DFT results

Ba3Ag4In2 (C2/m) by r2SCAN meta-GGA -> resistivity times mean free path along worst axis 43.1 ×10⁻¹⁶ Ω m²
TaWSi4 (C2/m) by r2SCAN meta-GGA -> resistivity times mean free path along worst axis 28.6 ×10⁻¹⁶ Ω m²
Ti₂Pd₉Cu intermetallic (#123) by r2SCAN meta-GGA -> resistivity times mean free path along worst axis 26.5 ×10⁻¹⁶ Ω m²
barium iridium phosphide (Ba₆IrP) (#162) by r2SCAN+rVV10 -> resistivity times mean free path along worst axis 83.6 ×10⁻¹⁶ Ω m², spin polarisation of current -18 %
Ba3EuNb2O9 (P-3m1) by r2SCAN meta-GGA -> resistivity times mean free path along worst axis 112 ×10⁻¹⁶ Ω m², spin polarisation of current 100 %
Mg₆GaBi₃ intermetallic (#55) by r2SCAN+rVV10 -> resistivity times mean free path along worst axis 167 ×10⁻¹⁶ Ω m²
FePd₂Zn intermetallic (#123) by r2SCAN meta-GGA -> resistivity times mean free path along worst axis 10.7 ×10⁻¹⁶ Ω m², spin polarisation of current 52 %
hafnium iron carbide (HfFeC) (#189) by r2SCAN meta-GGA -> resistivity times mean free path along worst axis 57.3 ×10⁻¹⁶ Ω m², spin polarisation of current 12 %